Simulation summary

half-Heusler PtTiGe, Ti-site vanadium, 1 in 8
functional: PBEsol
net magnetic moment of the simulation cell (spin only): 0.982 μB
largest atomic spin magnetic moment: 1.061 μB

Sc3NO3 [P21/m], C substituting for N, 1 in 4
functional: PBEsol
net magnetic moment of the simulation cell (spin only): 1 μB
largest atomic spin magnetic moment: 0.442 μB

Ba2PI [R-3m], neutral Ba vacancy, 28-atom cell
functional: TM
net magnetic moment of the simulation cell (spin only): 2 μB
largest atomic spin magnetic moment: 0.219 μB

Hg2Cd4Se3Te3 [P3m1], Hg-site Au (AuHg) (next to 1 Se and 3 Te), 1 in 6
functional: HSE06
remark: doubtful
net magnetic moment of the simulation cell (spin only): 0.000 μB
largest atomic spin magnetic moment: 0.000 μB

rorisite (CaFCl), Cl-site Se (SeCl), under +1.2% of biaxial strain in the (001) plane, 1 in 8
functional: AM05
net magnetic moment of the simulation cell (spin only): 0.999 μB
largest atomic spin magnetic moment: 0.472 μB

chalcopyrite silver aluminum telluride, Ag-site Sc (ScAg), 1 in 10
functional: r²SCAN
remark: doubtful: the moment doesn't fit the electron count, so bands are partly filled on this k-mesh
net magnetic moment of the simulation cell (spin only): 1.75 μB
largest atomic spin magnetic moment: 0.870 μB

β-boron oxide [Cmc21], O-site H (HO) (3-fold site), 1 in 18
functional: r2SCAN+D3(BJ)-ATM
net magnetic moment of the simulation cell (spin only): 1 μB
largest atomic spin magnetic moment: 0.096 μB

NaAgV2O4F4 [P2/c], Hf substituting for V, 1 in 8
functional: PBEsol
net magnetic moment of the simulation cell (spin only): 1 μB
largest atomic spin magnetic moment: 0.221 μB

barium nickelate [P63mc], Ni-site Rh (RhNi), 1 in 6
functional: vdW-DF2
net magnetic moment of the simulation cell (spin only): 1 μB
largest atomic spin magnetic moment: 0.539 μB

Ta2VO6 [P-31m], neutral V interstitial, 27-atom cell
functional: WC
remark: doubtful: the moment doesn't fit the electron count, so bands are partly filled on this k-mesh
net magnetic moment of the simulation cell (spin only): 9.896 μB
largest atomic spin magnetic moment: 2.212 μB

CrScNa2O4 [P2/m], Cr-site Co (CoCr), 1 in 4
functional: EV93
remark: doubtful: the moment doesn't fit the electron count, so bands are partly filled on this k-mesh
net magnetic moment of the simulation cell (spin only): 12.16 μB
largest atomic spin magnetic moment: 2.818 μB

TlCaTeI [R3m], neutral I self-interstitial (I(i)), 28-atom cell
functional: DD-RSH-CAM
remark: doubtful: the k-mesh, or the interpolation on it, may be too coarse
net magnetic moment of the simulation cell (spin only): 1 μB
largest atomic spin magnetic moment: 0.336 μB

Rb2PoCl6 [I4/m], Po-site vanadium, 1 in 4
functional: PBEsol
net magnetic moment of the simulation cell (spin only): 1.001 μB
largest atomic spin magnetic moment: 0.989 μB

NbLaCa2O6 [R3], Nb-site Hf (HfNb), 1 in 4
functional: rev-vdW-DF2
net magnetic moment of the simulation cell (spin only): 0.999 μB
largest atomic spin magnetic moment: 0.134 μB

SnZrNi2O6 [R3], neutral Zr self-interstitial (Zr(i)), 40-atom cell
functional: r²SCAN
remark: not the ground state
net magnetic moment of the simulation cell (spin only): 14 μB
largest atomic spin magnetic moment: 1.604 μB

TiSiC2 [P-4m2], C-site B (BC), 1 in 16
functional: PBEsol+SOC
net magnetic moment of the simulation cell (spin only): 1 μB
largest atomic spin magnetic moment: 0.240 μB
maximum absolute site-resolved orbital moment m_orb: 0.001 μB

MnLaF5 [C2/c], neutral F-site vacancy (VF) (next to 1 La and 1 Mn), 28-atom cell
functional: HSE12
remark: not the ground state; doubtful: the run may have ended in a false, metastable or unconverged electronic or spin state
net magnetic moment of the simulation cell (spin only): 19 μB

MgVSiO5 [Cc], neutral Si-on-V antisite, 32-atom cell
functional: MGGAC
net magnetic moment of the simulation cell (spin only): 3.001 μB
largest atomic spin magnetic moment: 1.039 μB

ilmenite-type nickel titanate, Ti-site Pb (PbTi), 1 in 8
functional: TASK
remark: not the ground state
net magnetic moment of the simulation cell (spin only): 16 μB
largest atomic spin magnetic moment: 1.685 μB

In8P7As [Amm2], neutral In-site vacancy (VIn) (site 2 of 6), 32-atom cell
functional: PBEsol
remark: doubtful
net magnetic moment of the simulation cell (spin only): 0.157 μB
largest atomic spin magnetic moment: 0.014 μB

CaH2CdO2Cl2 [P3m1], neutral H-site vacancy (VH) (site 2 of 2), 32-atom cell
functional: MGGAC
net magnetic moment of the simulation cell (spin only): 0.998 μB
largest atomic spin magnetic moment: 0.770 μB

Ga3P2As [P3m1], Ga-site Ge (GeGa) (site 4 of 6), 1 in 18
functional: PBEsol
remark: doubtful
net magnetic moment of the simulation cell (spin only): 0.248 μB
largest atomic spin magnetic moment: 0.035 μB